Simulation summary

Within r²SCAN+U, MnScWO₆ (#102) is found to have a nearest neighbours (W–O) of 1.84 Å, a nearest neighbours (Mn–O) of 1.94 Å and a nearest neighbours (Sc–O) of 2.06 Å.

AgCuAsO₄ (#82) was studied in DFT (r2SCAN), where its nearest neighbours (As–O) equals 1.70 Å, its nearest neighbours (Cu–O) equals 1.95 Å and its nearest neighbours (Ag–O) equals 2.37 Å.

K₄O(NO₂)₂ (#68) was studied in DFT (r2SCAN), where its nearest neighbours (N–O) equals 1.26 Å and its nearest neighbours (K–O) equals 2.56 Å.

Within DFT (r2SCAN), CaTiOsO6 (C2) is found to have a nearest neighbours (Os–O) of 1.86 Å, a nearest neighbours (Ti–O) of 1.88 Å and a nearest neighbours (Ca–O) of 2.34 Å.

Ba₈Pt₄Au (#8) was studied in DFT (r2SCAN), where its nearest neighbours (Ba–Pt) equals 3.10 Å and its nearest neighbours (Ba–Au) equals 3.31 Å.

Within r²SCAN+U, LiCrV₂O₇ (#5) is found to have a nearest neighbours (V–O) of 1.67 Å, a nearest neighbours (Cr–O) of 1.95 Å and a nearest neighbours (Li–O) of 2.04 Å.

Within DFT (r2SCAN), Li₂GeSiSe₄ (#31) is found to have a nearest neighbours (Si–Se) of 2.26 Å, a nearest neighbours (Ge–Se) of 2.51 Å and a nearest neighbours (Li–Se) of 2.58 Å.

Li2BiIO6 (R-3) was studied in DFT (r2SCAN), where its nearest neighbours (I–O) equals 1.88 Å, its nearest neighbours (Li–O) equals 1.95 Å and its nearest neighbours (Bi–O) equals 2.36 Å.

SrPt₂AlGe (#129) was studied in DFT (r2SCAN), where its nearest neighbours (Pt–Ge) equals 2.54 Å, its nearest neighbours (Pt–Al) equals 2.55 Å and its nearest neighbours (Sr–Ge) equals 3.28 Å.

BaYZn₂Ge₂ (#194) was studied in DFT (r2SCAN), where its nearest neighbours (Zn–Ge) equals 2.46 Å, its nearest neighbours (Y–Zn) equals 3.12 Å and its nearest neighbours (Ba–Ge) equals 3.54 Å.

Within DFT (r2SCAN), Au₅InSb (#123) is found to have a nearest neighbours (Au–Sb) of 2.89 Å and a nearest neighbours (Au–In) of 2.93 Å.

PbSnH₂Cl₈ (#12) was studied in r²SCAN+rVV10, where its nearest neighbours (H–Cl) equals 1.34 Å, its nearest neighbours (Sn–Cl) equals 2.40 Å and its nearest neighbours (Pb–Cl) equals 2.87 Å.

MoO2 (Fm-3m) was studied in r²SCAN+U, where its nearest neighbours (Mo–O) equals 2.14 Å.

Ag₄AuZn₈ (#25) was studied in DFT (r2SCAN), where its nearest neighbours (Au–Zn) equals 2.51 Å, its nearest neighbours (Zn–Zn) equals 2.55 Å and its nearest neighbours (Ag–Zn) equals 2.64 Å.

LaPdAl (#189) was studied in DFT (r2SCAN), where its nearest neighbours (Pd–Al) equals 2.69 Å and its nearest neighbours (La–Pd) equals 3.06 Å.

Within DFT (r2SCAN), complex perovskite Ca₃MgNb₂O₉ is found to have a nearest neighbours (Nb–O) of 1.91 Å, a nearest neighbours (Mg–O) of 2.07 Å and a nearest neighbours (Ca–O) of 2.33 Å.

Within DFT (r2SCAN), MoNi₁₂Ga₃ (#123) is found to have a nearest neighbours (Ni–Ga) of 2.47 Å, a nearest neighbours (Ni–Ni) of 2.49 Å and a nearest neighbours (Mo–Ni) of 2.51 Å.

Within r²SCAN+rVV10, PdPt3S8 (R-3m) is found to have a nearest neighbours (Pt–S) of 2.38 Å and a nearest neighbours (Pd–S) of 2.39 Å.

Within DFT (r2SCAN), Hf₄Mn (#87) is found to have a nearest neighbours (Hf–Mn) of 2.72 Å.

Within DFT (r2SCAN), Na₂Tm₂B₂TeO₁₀ (#14) is found to have a nearest neighbours (B–O) of 1.35 Å, a nearest neighbours (Te–O) of 1.90 Å, a nearest neighbours (Tm–O) of 2.16 Å and a nearest neighbours (Na–O) of 2.32 Å.

Within DFT (r2SCAN), ordered Ba₀.₈Sr₀.₂Mg (#123) is found to have a nearest neighbours (Sr–Mg) of 3.63 Å and a nearest neighbours (Ba–Mg) of 3.78 Å.

Within DFT (r2SCAN), Hf3Pd2PtGa3 (P-6) is found to have a nearest neighbours (Pd–Ga) of 2.58 Å, a nearest neighbours (Pt–Ga) of 2.68 Å, a nearest neighbours (Hf–Pt) of 2.76 Å and a nearest neighbours (Hf–Pd) of 2.78 Å.

Fe2AlO4 (I-4m2) was studied in r²SCAN+U, where its nearest neighbours (Al–O) equals 1.79 Å and its nearest neighbours (Fe–O) equals 2.04 Å.

magnesium hexafluorogermanate (MgGeF₆) (#148) was studied in DFT (r2SCAN), where its nearest neighbours (Ge–F) equals 1.80 Å and its nearest neighbours (Mg–F) equals 1.98 Å.

BaCaSe2 (P4/nmm) was studied in r²SCAN+rVV10, where its nearest neighbours (Ca–Se) equals 2.88 Å and its nearest neighbours (Ba–Se) equals 3.17 Å.

TiRu6Ga5 (Cmmm) was studied in DFT (r2SCAN), where its nearest neighbours (Ru–Ga) equals 2.56 Å and its nearest neighbours (Ti–Ru) equals 2.63 Å.

YNi₂In₄ (#62) was studied in DFT (r2SCAN), where its nearest neighbours (Ni–In) equals 2.60 Å and its nearest neighbours (Y–In) equals 3.12 Å.

FrAcMnSe₃ (#63) was studied in r²SCAN+rVV10, where its nearest neighbours (Mn–Se) equals 2.50 Å, its nearest neighbours (Ac–Se) equals 3.09 Å and its nearest neighbours (Fr–Se) equals 3.75 Å.

Within DFT (r2SCAN), V₂Ru₃Pt (#141) is found to have a nearest neighbours (Ru–Pt) of 2.65 Å and a nearest neighbours (V–Ru) of 2.65 Å.

La₃CoTe (#176) was studied in r²SCAN+rVV10, where its nearest neighbours (Co–Co) equals 2.31 Å, its nearest neighbours (La–Co) equals 2.74 Å and its nearest neighbours (La–Te) equals 3.36 Å.

Ca2PaF11 (Ibam) was studied in DFT (r2SCAN), where its nearest neighbours (F–F) equals 1.70 Å, its nearest neighbours (Pa–F) equals 2.20 Å and its nearest neighbours (Ca–F) equals 2.23 Å.

Within DFT (r2SCAN), Zr₄NiN₂ (#63) is found to have a nearest neighbours (Zr–N) of 2.27 Å and a nearest neighbours (Zr–Ni) of 2.57 Å.